First-principles data

formula, space group, case, functional, result, experiment
Ta4Be2C3N3, R-3m, -, DFT (r2SCAN), ρ_calc 11.08 g/cm^3; energy above the lowest-energy combination of other phases 135 meV per atom; cohesive energy 7.23 eV atom⁻¹; DOS(EF) 0.22 per eV per atom, -
trigonal lithium cadmium phosphide (Li4CdP2), #156, -, r²SCAN+rVV10, ρ_calc 2.88 g/cm^3; cohesive energy 2.73 eV atom⁻¹, -
RbTl2Bi3Te6, P-3m1, -, r²SCAN+rVV10, ρ_calc 7.28 g/cm^3; energy above the lowest-energy combination of other phases 1 meV per atom; cohesive energy 2.82 eV atom⁻¹, -
orthorhombic tungsten rhenium boride (WReB), #69, -, DFT (r2SCAN), ρ_calc 17.78 g/cm^3; energy above the lowest-energy combination of other phases 29 meV per atom; cohesive energy 7.48 eV atom⁻¹; DOS(EF) 0.56 per eV per atom, -
tetragonal Au2GaAl3 intermetallic, #115, -, DFT (PBEsol), ρ_calc 8.33 g/cm^3; DOS(EF) 0.30 per eV per atom, -
tetragonal Rb3SbO2Cl4, #127, -, r²SCAN+rVV10, ρ_calc 3.87 g/cm^3; energy above the lowest-energy combination of other phases 68 meV per atom; cohesive energy 3.48 eV atom⁻¹, -
rhombohedral Li3SbS4, #161, -, DFT (PBEsol), ρ_calc 2.67 g/cm^3, -
Li2BeH4, Fd-3m, -, DFT (r2SCAN), ρ_calc 0.87 g/cm^3; energy above the lowest-energy combination of other phases 81 meV per atom; cohesive energy 2.60 eV atom⁻¹, -
tetragonal lanthanum magnesium silicide (LaMg2Si2), #139, -, DFT (r2SCAN), ρ_calc 3.73 g/cm^3; energy above the lowest-energy combination of other phases 21 meV per atom; DOS(EF) 0.43 per eV per atom, -
tetragonal manganese iron oxide (Mn5Fe2O8), #119, -, r²SCAN+U, ρ_calc 4.24 g/cm^3, -
LaUSb2S2, P4/nmm, -, DFT (r2SCAN), ρ_calc 7.37 g/cm^3; energy above the lowest-energy combination of other phases 4 meV per atom; cohesive energy 4.96 eV atom⁻¹; DOS(EF) 0.35 per eV per atom, -
tetragonal Hf6CoIn intermetallic, #123, -, DFT (r2SCAN), ρ_calc 12.57 g/cm^3; energy above the lowest-energy combination of other phases 42 meV per atom; cohesive energy 5.82 eV atom⁻¹; DOS(EF) 0.83 per eV per atom, -
tetragonal thorium titanium nitride (Th3Ti2N6), #139, -, DFT (r2SCAN), ρ_calc 9.51 g/cm^3; energy above the lowest-energy combination of other phases 60 meV per atom; cohesive energy 6.90 eV atom⁻¹; DOS(EF) 0.28 per eV per atom, -
triclinic scandium tin niobium oxide (ScSn4Nb3O13), #1, -, DFT (r2SCAN), ρ_calc 5.50 g/cm^3; cohesive energy 5.92 eV atom⁻¹, -
RbNaO2, P63/mmc, -, DFT (r2SCAN), ρ_calc 3.48 g/cm^3; energy above the lowest-energy combination of other phases 15 meV per atom; cohesive energy 3.02 eV atom⁻¹, -
hexagonal uranium tungsten nitride (UW3N6), #193, -, DFT (r2SCAN), ρ_calc 12.12 g/cm^3; cohesive energy 6.79 eV atom⁻¹; DOS(EF) 0.04 per eV per atom, -
rhombohedral rubidium bismuth sulfide (RbBiS2), #166, -, r²SCAN+rVV10, ρ_calc 5.25 g/cm^3; energy above the lowest-energy combination of other phases -54 meV per atom; cohesive energy 3.32 eV atom⁻¹, -
hexagonal potassium molybdenum sulfide (KMo3S3), #176, -, DFT (r2SCAN), ρ_calc 4.68 g/cm^3; energy above the lowest-energy combination of other phases -89 meV per atom; cohesive energy 4.75 eV atom⁻¹, -
tetragonal CoBa2Si2O7, #113, -, r²SCAN+U, ρ_calc 4.53 g/cm^3; energy above the lowest-energy combination of other phases -18 meV per atom, -
IrVF6, R-3, -, r²SCAN+U, ρ_calc 6.06 g/cm^3; energy above the lowest-energy combination of other phases 16 meV per atom, -
rhombohedral barium magnesium telluride (BaMgTe2), #166, -, r²SCAN+rVV10, ρ_calc 5.11 g/cm^3; energy above the lowest-energy combination of other phases 97 meV per atom; cohesive energy 3.74 eV atom⁻¹, -
Ti3Ta6C7Br2, P3m1, -, DFT (r2SCAN), ρ_calc 10.34 g/cm^3; energy above the lowest-energy combination of other phases 40 meV per atom; cohesive energy 7.43 eV atom⁻¹; DOS(EF) 0.27 per eV per atom, -
cubic BaF2, Fm-3m, -, DFT (PBEsol), ρ_calc 5.053 g/cm^3, "density 4.83 g/cm³ (cubic, 298 K)"
orthorhombic CsKCa2Bi2 intermetallic, #31, -, r²SCAN+rVV10, ρ_calc 4.71 g/cm^3; energy above the lowest-energy combination of other phases 39 meV per atom; cohesive energy 2.73 eV atom⁻¹, -
tetragonal EuIrAl3 intermetallic, #107, -, DFT (r2SCAN), ρ_calc 7.12 g/cm^3; cohesive energy 4.65 eV atom⁻¹; DOS(EF) 0.69 per eV per atom, -
tetragonal LaIrIn5 intermetallic, #123, no spin, DFT (r2SCAN), ρ_calc 8.87 g/cm^3; cohesive energy 3.83 eV atom⁻¹; DOS(EF) 0.328 per eV per atom, -
orthorhombic ZrCoAl2 intermetallic, #63, -, DFT (r2SCAN), ρ_calc 5.44 g/cm^3; energy above the lowest-energy combination of other phases 23 meV per atom; cohesive energy 4.94 eV atom⁻¹; DOS(EF) 0.51 per eV per atom, -
hexagonal TcAl2 intermetallic, #181, -, DFT (r2SCAN), ρ_calc 5.90 g/cm^3; energy above the lowest-energy combination of other phases 39 meV per atom; cohesive energy 4.96 eV atom⁻¹; DOS(EF) 0.62 per eV per atom, -
tetragonal sodium strontium bismuth iodide (NaSrBiI2), #129, -, r²SCAN+rVV10, ρ_calc 5.28 g/cm^3; energy above the lowest-energy combination of other phases 125 meV per atom; cohesive energy 2.98 eV atom⁻¹; DOS(EF) 0.15 per eV per atom, -
cubic potassium mercury bromide (K2HgBr4), #227, -, r²SCAN+rVV10, ρ_calc 3.90 g/cm^3; cohesive energy 2.53 eV atom⁻¹, -
tetragonal neodymium protactinium oxide (NdPaO4), #123, -, DFT (r2SCAN), ρ_calc 8.91 g/cm^3; energy above the lowest-energy combination of other phases 28 meV per atom, -
tetragonal Hf4ReCu3 intermetallic, #141, -, DFT (PBE), ρ_calc 13.10 g/cm^3; energy above the lowest-energy combination of other phases 16 meV per atom; cohesive energy 5.71 eV atom⁻¹; DOS(EF) 0.81 per eV per atom, -